First-principles data

We ran B3LYP on tetragonal titanium beryllide and found that its magnetic moment per formula unit is 0.00 μB.